Computed values

Compound; Symmetry; Case; Theory; Remark; Result; experiment
N2RuSr2; I4/mmm; -; GGA-PBEsol; -; lowest zone-centre optic mode frequency (negative when imaginary) 107.1 1/cm; -
Br8MgPb2Zn; C2/m; -1.5% uniaxial strain along [010]; HSE06+D3(BJ); -; lowest zone-centre optic mode frequency (negative when imaginary) 29.28 1/cm; -
YNiZn; Pnma; (210) surface, no spin; r²SCAN; -; electron work function 3.6 eV; -
Fe2Sn; P-3m1; -; GGA-PBEsol; -; magnetic moment 1.2 μB per atom; -
KLa2NbO6; C2/m; -; r²SCAN; -; "hull distance 0.0 meV/atom; atomization energy per atom 6.51 eV/atom; D_calc 5.32 g/cm3"; -
Pm-3m RbAu(100) on P42/mnm TiO2(100); -; -; r²SCAN+rVV10; -; "W_sep 0.688 J/m2; shortest film–substrate distance 2.72 Å"; -
BePRb; P4/nmm; -; HSE; -; theoretical smallest direct gap 1.81 eV; -
TiAlN2(001) [rock salt (100)] on top of PbF2(111); -; -; r²SCAN+rVV10; -; "shortest film–substrate distance 1.71 Å; potential step due to the interface dipole -0.591 eV"; -
O8Si2Sr3V; P-3m1; -; r²SCAN+U; -; effective mass of holes in the a–b plane 5.1 m_0; -
chalcopyrite CdP2Sn; I-42d; -; r²SCAN + SOC; The undoped crystal's own electrons and holes change the coefficient by 10 μV/K or more up to 10¹⁸ per cm³ at 900 K, and the second set's often at heavier doping and lower temperature too. Those values hang on the gap, and on giving electrons and holes the same relaxation time. r2SCAN usually makes a gap too narrow. HSE06 gives these bands a gap of 1.24 eV; "intrinsic Seebeck coefficient at 600 K -461 μV K⁻¹; intrinsic Seebeck coefficient at 900 K -288 μV K⁻¹"; -
Br2IPb; C2/m; -; CAM-B3LYP; -; theoretical minimum direct band gap 3.980 eV; -
Ag2MgSiTe4; I-42m; Sr on Ag's site; r²SCAN+rVV10 with HSE06 band edges; further charges may be stable; "charge-state transition level (+/-) referenced to the VBM 1.32 eV; charge-state transition level (+/-) under the CBM 0.10 eV"; -
β-O9P2Zr2; -; at 300 K; r²SCAN; -; "κL along a 6.4 W/mK; lattice thermal conductivity along [010] 5.1 W/mK; lattice thermal conductivity κl in the c direction 5.2 W/mK"; thermal conductivity 4.01 W/(m K) (β, ceramic, 298 K, about 96% dense)
pseudobrookite MgO5Ti2; -; oxygen-site fluorine (F(O)), site 4c at 0 0.78 0.25; r²SCAN with HSE06 band edges; further charges may be stable; "zero-phonon energy for hole capture at a centre of charge 0 4.04 eV; Franck–Condon relaxation energy on hole trapping by the 0 charge state 0.48 eV; average vibrational quantum for hole capture by a center of charge 0 80 meV; lower bound to the Huang-Rhys S factor for hole capture at a centre in charge state 0 6.0; classical energy barrier for hole capture by multiphonon emission at charge 0 6.62 eV; photoluminescence peak energy for radiative recombination of a valence-band hole with the defect in charge state 0 3.56 eV"; -
CHf2N4; P-3m1; hafnium-site nickel (Ni(Hf)); r²SCAN with HSE06 band edges; -; "charge-state transition level (2+/+) under the CBM 3.36 eV; charge-state transition level (+/0) under the CBM 3.18 eV; charge-state transition level (0/-) referenced to the VBM 1.05 eV; charge-state transition level (0/-) under the CBM 2.50 eV"; -
N4PuSr3; Fmm2; -; r²SCAN; -; "DOS effective mass md* of the conduction band 1.9 m_0; effective conduction band density of states (300 K) 6.4e+19 per cm³; energy difference from the first conduction band to the next with the same spin 0.28 eV; energy offset to the CBM of the other spin channel 1.04 eV; hole effective mass 1.3 m_0; density of states effective mass of holes 1.2 m_0"; -